Compound & Space group & Method & r2SCAN+SOC band gap [eV] \\
\hline
TlCdHfF7 & Cmcm & r2SCAN + SOC & 5.38 \\
LiCdTeI & R3m & r2SCAN + SOC & 1.69 \\
C$_4$H$_6$N$_7$NaO$_2$ & P2$_1$/c & r2SCAN + SOC & 4.13 \\
hafnium tin oxide HfSnO$_4$ & I4$_1$md & r2SCAN + SOC & 3.02 \\
CsAuSiSe3 & C2/m & r2SCAN + SOC & 1.80 \\
Mg2HgSe3 & Cc & r2SCAN + SOC & 1.68 \\
cesium rubidium gold phosphide CsRb$_2$Au$_3$P$_2$ & R$\bar{3}$m & r2SCAN + SOC & 1.38 \\
barium strontium calcium telluride Ba$_3$Sr$_2$CaTe$_6$ & C2/m & r2SCAN + SOC & 1.68 \\